Calculated properties

Formula; Space group; System; Theory; Remark; Result; experiment
cubic GaAs(110) with a rhombohedral PdCoO2(01-12) overlayer; -; -; r2SCAN+rVV10 with HSE06 band edges; this method failed a lab check: a barrier's change between two metals on one substrate; "electron injection barrier 0.73 eV; hole injection barrier 0.58 eV"; -
Ga2VO4; Imma; -; PBEsol+DMFT at 600 K; -; relative DMFT spectral weight of the magnetic ions at the poorer gap edge (taken as 0 for no gap or a gap set by a wide band) 0.00 %; -
Er2CuGe6 (erbium copper germanide); #38; (010) face; DFT-r2SCAN; -; specific surface energy 0.9 J/m^2; -
scheelite-type zirconium silicate; -; external pressure of 5 GPa; HSE06+BSE; -; "Eb^exc of the direct-exciton ground state 0.782 eV; lowest bright exciton energy 5.328 eV; real part of the complex refractive index at 589 nm with excitonic effects 2.115"; ZrSiO4 (zircon, I41/amd) at ambient pressure: refractive index 1.923 (white light)
tetragonal TaAs(001)/tetragonal Nb21S8(100) stack; -; -; r2SCAN+rVV10; -; minimum interfacial distance 2.50 Å; -
Sn2Sb2Te2S3; #164; -; HSE06+D3; -; "crystallographic density Dx 5.96 g/cc; energy above the convex hull of competing phases 46 meV/atom"; -
Sc6PdP2S3; #12; -; DFT-r2SCAN; -; elastic tensor component C46 -10.2 GPa; -
monoclinic MgWO4(110)/cubic HfO2(110) stack; -; -; r2SCAN+rVV10; -; "work per unit area to separate the interface into two free surfaces 2.67 J/m^2; minimum interfacial distance 1.99 Å; interfacial dipole 0.83 eV"; -